First-principles data

Q: What does GGA-PBEsol give for YbSi (Cmcm, No. 63)?
A: The unit cell volume (Z = 4) is 178.6 Å³ and the volume per atom is 22.33 Å³.

Task: estimate the r²SCAN result for Mn2Pd3In (Cmmm).
Answer: unit cell volume 188.3 Å³ and number of formula units Z 2

Q: What does SCAN give for CsHBr2 (I4/mcm, No. 140)?
A: The cell volume V (16 atoms) is 550.8 Å³.

Task: estimate the BLYP result for LaYCu2Se4 (P-3m1, No. 164).
Answer: cell volume 267.3 Å³, number of atoms in the cell 8 and volume per atom 33.42 Å³

Q: What does r²SCAN give for GdAl23ZrSi5O48 (Pm, No. 6)?
A: The cell volume (78 atoms) is 762.1 Å³ and the volume per atom is 9.770 Å³.

Q: What does r2SCAN+rVV10 give for C8H10CuN6S2 (P-1)?
A: The unit-cell volume (54 atoms) is 578.3 Å³.

Q: What does r2SCAN+U give for TlFeW2O8 (P-3m1, No. 164)?
A: The unit cell volume is 208.8 Å³ and the number of atoms in the cell is 12.

Q: What does r²SCAN give for Ti6CuGa (I4/mmm, No. 139)?
A: The unit cell volume is 1540 Å³ and the number of atoms in the cell is 96.

Task: estimate the HSE result for Y6Rh2Al5GaGe4 (Amm2).
Answer: unit cell volume 703.3 Å³ and number of formula units Z 2

Q: What does HISS give for ScHf2Pt3 (P4/mmm)?
A: The cell volume V is 111.2 Å³ and the number of atoms in the cell is 6.

Task: estimate the r²SCAN result for CaMn6Sn6 (P6/mmm).
Answer: conventional cell volume 255.8 Å³, number of formula units Z 1 and volume per atom 19.68 Å³

Q: What does PET-OMat-S (machine-learned potential) give for SmCa (P4/mmm, No. 123)?
A: The unit cell volume (Z = 1) is 73.33 Å³ and the volume per atom is 36.66 Å³.

Q: What does PET-MAD-S 1.6 (machine-learned potential) give for Cs2Au2Br5Cl (Fmm2, No. 42)?
A: The cell volume V is 1363 Å³ and the number of formula units Z is 4.

Q: What does GFN1-xTB (tight binding) give for Ga2Al2P3Sb (Pm, No. 6)?
A: The conventional cell volume is 183.4 Å³ and the number of atoms in the cell is 8.

Task: estimate the GGA-PBEsol result for Sn2Pb3STe4 (Imm2, No. 44).
Answer: unit cell volume (20 atoms) 623.1 Å³

Task: estimate the B1WC result for Ba3Ca3Bi2SbH3 (R32, No. 155).
Answer: unit cell volume (hexagonal axes, Z = 3) 1007 Å³

Q: What does r²SCAN give for BiCu3S4 (Pmn21, No. 31)?
A: The unit cell volume (Z = 2) is 322.6 Å³.

Task: estimate the PBE+U result for 3R-cuprous chromite.
Answer: unit cell volume (hexagonal axes) 136.4 Å³ and number of formula units Z 3

Q: What does HSE03 give for RbCu4P3 (R-3m, No. 166)?
A: The conventional cell volume (hexagonal axes) is 437.8 Å³ and the number of formula units Z is 3.

Q: What does PET-OMAD-S (machine-learned potential) give for LaPdZnGe2 (I-4m2, No. 119)?
A: The unit-cell volume is 188.3 Å³ and the number of atoms in the cell is 10.

Task: estimate the r²SCAN result for TaWRu4Pt2 (I4/mmm).
Answer: unit cell volume 232.7 Å³ and number of atoms in the cell 16

Q: What does GGA-PBEsol give for Zr4Ni4TlPb3 (P-43m, No. 215)?
A: The volume of the unit cell is 232.8 Å³ and the number of formula units Z is 1.

Q: What does r2SCAN+SOC give for ZrZn5 (Cmmm, No. 65)?
A: The unit-cell volume is 187.5 Å³ and the number of formula units Z is 2.

Q: What does HSE give for diyttrium carbide electride (R-3m, No. 166)?
A: The unit cell volume (hexagonal axes) is 207.4 Å³, the number of atoms in the cell is 9 and the volume per atom is 23.04 Å³.

Q: What does SevenNet-l3i5 (machine-learned potential) give for NbCo2Al (P4/mmm, No. 123)?
A: The unit-cell volume is 52.07 Å³ and the number of formula units Z is 1.

Task: estimate the CHGNet 0.3.0 (machine-learned potential) result for BaCaVO4 (I4mm).
Answer: conventional cell volume (14 atoms) 200.9 Å³

Task: estimate the GGA-PBE result for WTiN (R3m).
Answer: cell volume (hexagonal axes) 110.3 Å³ and number of formula units Z 3

Task: estimate the r²SCAN result for ZnIrBr6 (P3).
Answer: unit cell volume (24 atoms) 648.5 Å³

Task: estimate the r²SCAN result for Sn2SiGe5 (P-42m, No. 111).
Answer: cell volume V (8 atoms) 202.0 Å³

Q: What does r²SCAN give for MnNiPtIn (F-43m, No. 216)?
A: The cell volume (16 atoms) is 242.9 Å³ and the volume per atom is 15.18 Å³.

Task: estimate the r2SCAN+rVV10 result for Mg2CdZnS4 (I-42m).
Answer: unit cell volume 355.0 Å³ and number of atoms in the cell 16

Task: estimate the HSE06+D3 result for SrCaIn4Sb2As2 (P21/m).
Answer: unit-cell volume (20 atoms) 572.8 Å³